First-principles data

## platinum monogermanide (P2_13)
PBE results
volume of the conventional unit cell: 134.5 Å³
number of formula units Z: 4